Computed values

Crystal; Symmetry; Functional; Remark; Result
VAu3; Pm-3m; hybrid DFT (HSE06); other calculations of this phase find no net moment; total spin moment 3.20 μB/formula unit
Hg4TeS3; I-42m; r2SCAN+rVV10; -; net magnetic moment 0.00 μB per formula unit
Y4Bi2F; I4/mmm; DFT (r2SCAN); the magnetic order is undecided; magnetic moment 0.64 μB per formula unit
BaTcO3; Pm-3m; hybrid DFT (HSE06); -; magnetic moment per formula unit 0.00 μB
CuSiO3; P-62m; r2SCAN+U+rVV10; the magnetic order is undecided; magnetic moment 0.33 μB/formula unit
Fe5CoAl6; P2/m; DFT (r2SCAN); the magnetic order is undecided; magnetic moment per formula unit 0.00 μB
LaBiTe2; P4/mmm; r2SCAN+rVV10; -; magnetic moment per formula unit 0.00 μB
FeTi5O12; F222; r2SCAN+U; -; total magnetic moment 0.00 μB/formula unit